First-principles data

Q: What does DFT (r2SCAN) give for CaMnP₂ (space group P4/nmm, #129)?
A: The energy above hull is 105 meV/atom, the cohesive energy is 3.89 eV/atom, the states at Fermi level is 0.12 per eV per atom, the unenhanced Sommerfeld coefficient is 1.16 mJ/(mol K²) and the density is 3.46 g/cm³.

Q: What does DFT (r2SCAN) give for CaMgPd₄Sn₂ (space group R-3m, #166)?
A: The energy above hull is 28 meV/atom, the cohesive energy is 4.03 eV/atom, the states at Fermi level is 0.36 per eV per atom, the unenhanced Sommerfeld coefficient is 6.72 mJ/(mol K²), the density is 8.23 g/cm³ and the formation energy with spin-orbit coupling is -0.687 eV/atom.

Q: What does r2SCAN+rVV10 give for Ag₆AsCl₁₂ (space group R-3, #148)?
A: The energy above hull is 45 meV/atom, the cohesive energy is 2.64 eV/atom, the states at Fermi level is 0.32 per eV per atom, the unenhanced Sommerfeld coefficient is 14.2 mJ/(mol K²) and the density is 4.36 g/cm³.

Q: What does DFT (r2SCAN) give for LaRhZn₁₁ (space group C2/m, #12)?
A: The energy above hull is 43 meV/atom, the cohesive energy is 2.25 eV/atom, the states at Fermi level is 0.31 per eV per atom, the unenhanced Sommerfeld coefficient is 9.5 mJ/(mol K²) and the density is 7.80 g/cm³.

Task: estimate the r2SCAN+rVV10 result for NbV₃Se₂S₆ (space group Pmm2, #25).
Answer: energy above hull 57 meV/atom, cohesive energy 4.82 eV/atom, states at Fermi level 0.12 per eV per atom, unenhanced Sommerfeld coefficient 3.2 mJ/(mol K²) and density 4.33 g/cm³

Q: What does r2SCAN+rVV10 give for SrRhBi₃ (space group Pmn2₁, #31)?
A: The energy above hull is 85 meV/atom, the cohesive energy is 3.54 eV/atom, the states at Fermi level is 0.54 per eV per atom, the unenhanced Sommerfeld coefficient is 6.35 mJ/(mol K²), the density is 9.48 g/cm³ and the formation energy with spin-orbit coupling is -0.434 eV/atom.

Q: What does DFT (r2SCAN) give for BaIrSn₂ (space group Cmcm, #63)?
A: The energy above hull is 0.0 meV/atom, the cohesive energy is 4.53 eV/atom, the states at Fermi level is 0.43 per eV per atom, the unenhanced Sommerfeld coefficient is 4.08 mJ/(mol K²), the density is 8.78 g/cm³ and the formation energy with spin-orbit coupling is -0.602 eV/atom.

Task: estimate the DFT (r2SCAN) result for Lu4Os7Ge6 (space group Im-3m).
Answer: energy above hull 16 meV/atom, cohesive energy 6.19 eV/atom, states at Fermi level 0.83 per eV per atom, unenhanced Sommerfeld coefficient 33.5 mJ/(mol K²), density 14.58 g/cm³ and formation energy with spin-orbit coupling -0.471 eV/atom

Task: estimate the DFT (r2SCAN) result for Ag₂NiRhF₈ (space group P2/m, #10).
Answer: energy above hull 34 meV/atom, cohesive energy 3.59 eV/atom, states at Fermi level 0.19 per eV per atom, unenhanced Sommerfeld coefficient 5.3 mJ/(mol K²) and density 5.31 g/cm³

Q: What does DFT (r2SCAN) give for Y₂CoNiSi₄ (space group Amm2, #38)?
A: The energy above hull is 0.0 meV/atom, the cohesive energy is 5.35 eV/atom, the states at Fermi level is 0.39 per eV per atom, the unenhanced Sommerfeld coefficient is 7.28 mJ/(mol K²) and the density is 5.25 g/cm³.

Q: What does DFT (r2SCAN) give for Ti₅RuRh₄ (space group P4/mmm, #123)?
A: The energy above hull is 33 meV/atom, the cohesive energy is 5.93 eV/atom, the states at Fermi level is 0.98 per eV per atom, the unenhanced Sommerfeld coefficient is 23.1 mJ/(mol K²) and the density is 8.51 g/cm³.

Task: estimate the DFT (r2SCAN) result for Zn₁₂In (space group I4/mmm, #139).
Answer: energy above hull 70 meV/atom, cohesive energy 1.47 eV/atom, states at Fermi level 0.30 per eV per atom, unenhanced Sommerfeld coefficient 9.2 mJ/(mol K²) and density 7.34 g/cm³

Task: estimate the DFT (r2SCAN) result for Zr₆RhN (space group P-1, #2).
Answer: energy above hull 70 meV/atom, cohesive energy 6.22 eV/atom, states at Fermi level 0.68 per eV per atom, unenhanced Sommerfeld coefficient 12.72 mJ/(mol K²) and density 7.10 g/cm³

Q: What does DFT (r2SCAN) give for Nb₁₂Bi₃Sb (space group Pmmm, #47)?
A: The energy above hull is 1 meV/atom, the cohesive energy is 5.54 eV/atom, the states at Fermi level is 0.32 per eV per atom, the unenhanced Sommerfeld coefficient is 12.0 mJ/(mol K²), the density is 10.19 g/cm³ and the formation energy with spin-orbit coupling is -0.097 eV/atom.

Q: What does DFT (r2SCAN) give for Sc₃Cu₄Ga₂ (space group C2/m, #12)?
A: The energy above hull is 32 meV/atom, the cohesive energy is 4.13 eV/atom, the states at Fermi level is 0.47 per eV per atom, the unenhanced Sommerfeld coefficient is 9.99 mJ/(mol K²) and the density is 6.07 g/cm³.

Task: estimate the DFT (r2SCAN) result for Mg3Al4Ge2 (space group P-62m).
Answer: energy above hull 106 meV/atom, cohesive energy 3.10 eV/atom, states at Fermi level 0.33 per eV per atom, unenhanced Sommerfeld coefficient 7.11 mJ/(mol K²) and density 3.26 g/cm³

Task: estimate the DFT (r2SCAN) result for MgNi₂O₄ (space group I4₁/amd, #141).
Answer: energy above hull 29 meV/atom, cohesive energy 4.81 eV/atom, states at Fermi level 0.03 per eV per atom, unenhanced Sommerfeld coefficient 0.49 mJ/(mol K²) and density 4.93 g/cm³

Task: estimate the DFT (r2SCAN) result for Sc₇Ru₂Te₂ (space group Imm2, #44).
Answer: energy above hull 21 meV/atom, cohesive energy 4.87 eV/atom, states at Fermi level 0.54 per eV per atom, unenhanced Sommerfeld coefficient 14.1 mJ/(mol K²), density 5.30 g/cm³ and formation energy with spin-orbit coupling -0.750 eV/atom

Task: estimate the DFT (r2SCAN) result for Nb₃CoAl₃Si₂ (space group P-62m, #189).
Answer: energy above hull 82 meV/atom, cohesive energy 5.42 eV/atom, states at Fermi level 0.38 per eV per atom, unenhanced Sommerfeld coefficient 7.92 mJ/(mol K²) and density 6.00 g/cm³

Q: What does DFT (r2SCAN) give for Pd₂PtAu₂ (space group R-3m, #166)?
A: The energy above hull is 55 meV/atom, the cohesive energy is 4.18 eV/atom, the states at Fermi level is 0.83 per eV per atom, the unenhanced Sommerfeld coefficient is 9.80 mJ/(mol K²), the density is 16.62 g/cm³ and the formation energy with spin-orbit coupling is -0.043 eV/atom.

Task: estimate the DFT (r2SCAN) result for TaNiRuRh (space group Pmmm, #47).
Answer: energy above hull 20 meV/atom, cohesive energy 6.49 eV/atom, states at Fermi level 0.74 per eV per atom, unenhanced Sommerfeld coefficient 7.00 mJ/(mol K²), density 13.45 g/cm³ and formation energy with spin-orbit coupling -0.407 eV/atom

Task: estimate the DFT (r2SCAN) result for TaCo6Ga5 (space group Cmmm).
Answer: energy above hull 22 meV/atom, cohesive energy 4.44 eV/atom, states at Fermi level 0.31 per eV per atom, unenhanced Sommerfeld coefficient 8.8 mJ/(mol K²), density 10.04 g/cm³ and formation energy with spin-orbit coupling -0.228 eV/atom

Task: estimate the DFT (r2SCAN) result for Y₅Ir₃ (space group P4/ncc, #130).
Answer: energy above hull 0.0 meV/atom, cohesive energy 6.08 eV/atom, states at Fermi level 0.64 per eV per atom, unenhanced Sommerfeld coefficient 12.00 mJ/(mol K²), density 8.97 g/cm³ and formation energy with spin-orbit coupling -0.814 eV/atom

Q: What does DFT (r2SCAN) give for Mg₂Zr₂Pt₃ (space group R3m, #160)?
A: The energy above hull is 42 meV/atom, the cohesive energy is 5.51 eV/atom, the states at Fermi level is 0.12 per eV per atom, the unenhanced Sommerfeld coefficient is 2.03 mJ/(mol K²), the density is 10.28 g/cm³ and the formation energy with spin-orbit coupling is -0.951 eV/atom.